PBE gives ScIrAs (Pnma) a net moment of 0.00 μB/formula unit.
PBEsol predicts that Fe3NiB4 (Pm) (remark: another spin order may be lower) has a net moment of 2.27 μB/formula unit.
HSE06 gives Co2PtNi (I4/mmm) (remark: another spin order may be lower) a net moment of 5.44 μB/formula unit.
r2SCAN predicts that Ti8C7 (P4_332) has a net moment of 0.00 μB/formula unit.
r2SCAN gives GdRuZnB6 (Pbam) (remark: the magnetic order is undecided) a net moment of 0.00 μB/formula unit.
HSE06+D3 predicts that PbTaSe2 (P-6m2) has a net moment of 0.19 μB/formula unit.
BEEF-vdW gives alpha-manganese(II) orthosilicate (remark: in its own antiferromagnetic order) a net moment of 0.00 μB/formula unit.
PBE gives SrLaCu2O4 (I4/mmm) a net moment of 0.00 μB/formula unit.
r2SCAN gives MgNb4FeGa18 (Cmmm) a net moment of 3.05 μB/formula unit.
r2SCAN+rVV10 predicts that Ni2TeS2 (Pbcn) (remark: the magnetic order is undecided) has a net moment of 0.00 μB/formula unit.
r2SCAN predicts that Lu7Zr8N16 (Cmcm) has a net moment of 0.00 μB/formula unit.
PBE predicts that Ba3SiS5 (I4/mcm) has a net moment of 0.00 μB/formula unit.
HSE06 gives Fe2PtNi (I-4m2) a net moment of 7.76 μB/formula unit.
r2SCAN predicts that LaV2Cu2 (R-3m) (remark: the magnetic order is undecided) has a net moment of 0.48 μB/formula unit.
r2SCAN gives LuYO3 (P6_3cm) a net moment of 0.00 μB/formula unit.
r2SCAN predicts that CaZnTeS (R3m) has a net moment of 0.00 μB/formula unit.